Simulation summary

With r2SCAN, we obtain for defect zinc-blende Si$_{3}$P$_{4}$ an enthalpy of formation of -0.14 eV atom⁻¹.
With r2SCAN, we obtain for Zr$_{3}$Zn$_{3}$C in Fd$\bar{3}$m a volume of 16.1 Å³/atom.
Calculations on C9H10Br3NO in P-1 with r2SCAN+rVV10 yield an elastic stiffness constant C$_{11}$ of 19.3 GPa, an elastic stiffness constant C$_{12}$ of 7.0 GPa, an elastic stiffness constant C$_{13}$ of 10.0 GPa, an elastic stiffness constant C$_{22}$ of 30.2 GPa, an elastic stiffness constant C$_{23}$ of 6.6 GPa and an elastic stiffness constant C$_{33}$ of 29.3 GPa.
Calculations on Cu$_{2}$CdPbS$_{3}$Te in Cm with HSE06 yield a volume of 24.2 Å³/atom.